DFT results

formula; method; remark; result; observed
Pnma Bi2S3(100) on I-42d CdSnP2(110); r²SCAN+rVV10 with HSE06 band edges; -; valence band offset (Bi2S3 relative to CdSnP2) -1.31 eV; -
Mg2Ge(110) [Fm-3m]/Cu2GeSe3(010) [Cc] stack; r²SCAN+rVV10 with HSE06 band edges; -; "valence band offset (Mg2Ge relative to Cu2GeSe3) 0.223 eV; conduction band offset (Mg2Ge relative to Cu2GeSe3) 0.161 eV"; -
P-4m2 InGaP2(100) [zincblende (110)] on P-4m2 AlGaAs2(100) [zincblende (110)]; hybrid DFT (HSE06); not checked against measurements; "valence band offset (InGaP2 relative to AlGaAs2) -0.12 eV; conduction band offset (InGaP2 relative to AlGaAs2) -0.09 eV"; -
SrIn2O4(001) [Pnma]/SrTiO3(110) [Pm-3m] stack; r²SCAN+rVV10 with HSE06 band edges; -; "valence band offset (SrIn2O4 relative to SrTiO3) 0.115 eV; conduction band offset (SrIn2O4 relative to SrTiO3) 0.267 eV"; -
KF(100) [Fm-3m]/Bi2Te3(0001) [R-3m] stack; r²SCAN+rVV10 with HSE06 band edges; -; "valence band offset (KF relative to Bi2Te3) -2.71 eV; conduction band offset (KF relative to Bi2Te3) 5.43 eV"; -
CuI(100) [F-43m]/InGaAs2(001) [P-4m2] [zincblende (100)] stack, fit 4; hybrid DFT (HSE06); not checked against measurements; "valence band offset (CuI relative to InGaAs2) 0.31 eV; conduction band offset (CuI relative to InGaAs2) 2.27 eV"; -
Ge(100) [Fd-3m]/In2S3(001) [I4_1/amd] stack; r²SCAN+rVV10 with HSE06 band edges; -; "valence band offset (Ge relative to In2S3) 2.09 eV; conduction band offset (Ge relative to In2S3) 0.825 eV"; -
ZrO2(001) [P4_2/nmc]/MgTe(11-20) [P6_3mc] stack; r²SCAN+rVV10 with HSE06 band edges; -; "valence band offset (ZrO2 relative to MgTe) -3.12 eV; conduction band offset (ZrO2 relative to MgTe) -0.536 eV"; -
Ge(110) [Fd-3m]/AlInAs2(112) [P-4m2] [zincblende (110)] stack, fit 2; r²SCAN+rVV10 with HSE06 band edges; not checked against measurements; "valence band offset (Ge relative to AlInAs2) 0.73 eV; conduction band offset (Ge relative to AlInAs2) 0.00 eV"; -
GaN(11-20) [P6_3mc]/Sb2S3(100) [Pnma] stack; r²SCAN+rVV10 with HSE06 band edges; -; "valence band offset (GaN relative to Sb2S3) -0.994 eV; conduction band offset (GaN relative to Sb2S3) 0.421 eV"; -
InGaP2(112) [P-4m2] [zincblende (110)]/ZnSnP2(110) [I-42d] stack, fit 3; r²SCAN+rVV10 with HSE06 band edges; not checked against measurements; "valence band offset (InGaP2 relative to ZnSnP2) -0.02 eV; conduction band offset (InGaP2 relative to ZnSnP2) 0.04 eV"; -
ZnSb2O6(100) [P4_2/mnm]/SnO2(100) [P4_2/mnm] stack; r²SCAN+rVV10 with HSE06 band edges; -; "valence band offset (ZnSb2O6 relative to SnO2) -0.0862 eV; conduction band offset (ZnSb2O6 relative to SnO2) -0.127 eV"; -
Fm-3m RbF(100) on R-3m RbYS2(10-11); r²SCAN+rVV10 with HSE06 band edges; -; "valence band offset (RbF relative to RbYS2) -2.28 eV; conduction band offset (RbF relative to RbYS2) 2.24 eV"; -
Ba4As2O(001) [I4/mmm]/BiVO4(010) [C2/c] stack; r²SCAN+rVV10 with HSE06 band edges; -; valence band offset (Ba4As2O relative to BiVO4) 2.55 eV; -
BiInO3(010) [Pna2_1]/ZnTe(110) [F-43m] stack; r²SCAN+rVV10 with HSE06 band edges; -; valence band offset (BiInO3 relative to ZnTe) -1.67 eV; -
Ia-3 La2O3(110) on P42/mnm SnO2(100); r²SCAN+rVV10 with HSE06 band edges; -; "valence band offset (La2O3 relative to SnO2) 2.22 eV; conduction band offset (La2O3 relative to SnO2) 4.27 eV"; -
6H SiC(0001)B on Fm-3m Be2C(111); r²SCAN+rVV10 with HSE06 band edges; -; "valence band offset (SiC relative to Be2C) -2.45 eV; conduction band offset (SiC relative to Be2C) -1.45 eV"; -
SnTe(111) [Fm-3m]/TlInSe2(100) [I4/mcm] stack; r²SCAN+rVV10 with HSE06 band edges; -; "valence band offset (SnTe relative to TlInSe2) 1.20 eV; conduction band offset (SnTe relative to TlInSe2) 0.503 eV"; -
SmSI(0001) [R-3m]/GaAs(110) [F-43m] stack; r²SCAN+rVV10 with HSE06 band edges; 4f levels left out; "valence band offset (SmSI relative to GaAs) -1.62 eV; conduction band offset (SmSI relative to GaAs) 0.249 eV"; -
R3m BaTiO3(11-20) on Fd-3m Ge(110); r²SCAN+rVV10 with HSE06 band edges; -; "valence band offset (BaTiO3 relative to Ge) -3.73 eV; conduction band offset (BaTiO3 relative to Ge) -0.73 eV"; "the interface of Ge with BaTiO3: conduction band offset 0.1 eV (in size, approximate; epitaxial a-axis film on Ge with half-monolayer Sr template)"
MgF2(110) [P4_2/mnm]/MgAl2C2(0001) [P-3m1] stack; r²SCAN+rVV10 with HSE06 band edges; -; "valence band offset (MgF2 relative to MgAl2C2) -7.40 eV; conduction band offset (MgF2 relative to MgAl2C2) -0.291 eV"; -
CdZnTe2(112) [P-4m2] [zincblende (110)]/AgInTe2(110) [I-42d] stack, fit 2; r²SCAN+rVV10; not checked against measurements; "valence band offset (CdZnTe2 relative to AgInTe2) -0.22 eV; conduction band offset (CdZnTe2 relative to AgInTe2) 0.51 eV"; -
F-43m ZnSe(100) on I4mm BaSrTi2O6(110) [perovskite (100)], fit 2; r²SCAN+rVV10 with HSE06 band edges; -; "valence band offset (ZnSe relative to BaSrTi2O6) 1.71 eV; conduction band offset (ZnSe relative to BaSrTi2O6) 0.751 eV"; -
BeAl2O4(101) [Pnma]/GaN(11-20) [P6_3mc] stack; r²SCAN+rVV10 with HSE06 band edges; -; "valence band offset (BeAl2O4 relative to GaN) -2.18 eV; conduction band offset (BeAl2O4 relative to GaN) 3.03 eV"; -
Fm-3m KF(100) on Fm-3m MgS(100); r²SCAN+rVV10 with HSE06 band edges; -; "valence band offset (KF relative to MgS) -5.08 eV; conduction band offset (KF relative to MgS) -0.515 eV"; -
Ta2O5(100) [C2/c]/AlAs(110) [F-43m] stack; r²SCAN+rVV10 with HSE06 band edges; -; "valence band offset (Ta2O5 relative to AlAs) -3.50 eV; conduction band offset (Ta2O5 relative to AlAs) -0.79 eV"; -
CaHI(001) [P4/nmm]/Cu2ZnSnS4(001) [I-4] stack; r²SCAN+rVV10 with HSE06 band edges; -; "valence band offset (CaHI relative to Cu2ZnSnS4) -1.44 eV; conduction band offset (CaHI relative to Cu2ZnSnS4) 1.15 eV"; -
Ag2SeO4(011) [Fddd]/Ag3PO4(110) [P-43n] stack; r²SCAN+rVV10 with HSE06 band edges; -; "valence band offset (Ag2SeO4 relative to Ag3PO4) -0.182 eV; conduction band offset (Ag2SeO4 relative to Ag3PO4) 0.0837 eV"; -
RbI(110) [Fm-3m]/RbLaO2(10-14) [R-3m] stack; r²SCAN+rVV10 with HSE06 band edges; -; "valence band offset (RbI relative to RbLaO2) -0.770 eV; conduction band offset (RbI relative to RbLaO2) -0.910 eV"; -
P41212 SiO2(101) on R-3c Ga2O3(0001); r²SCAN+rVV10 with HSE06 band edges; -; "valence band offset (SiO2 relative to Ga2O3) 0.35 eV; conduction band offset (SiO2 relative to Ga2O3) 3.27 eV"; the interface of SiO2 with Ga2O3: valence band offset 1.23 eV (Ga2O3's edge is the higher, ALD-deposited SiO2 film, XPS), conduction band offset 2.87 eV (SiO2's edge is the higher, ALD-deposited SiO2 film, from valence offset and gaps, XPS)
TlInTe2(100) [I4/mcm]/CaCd2P2(0001) [P-3m1] stack; r²SCAN+rVV10 with HSE06 band edges; -; "valence band offset (TlInTe2 relative to CaCd2P2) -0.875 eV; conduction band offset (TlInTe2 relative to CaCd2P2) -1.58 eV"; -
MgSe(100) [Fm-3m]/Si(100) [Fd-3m] stack; r²SCAN+rVV10 with HSE06 band edges; -; "valence band offset (MgSe relative to Si) -1.10 eV; conduction band offset (MgSe relative to Si) 0.326 eV"; -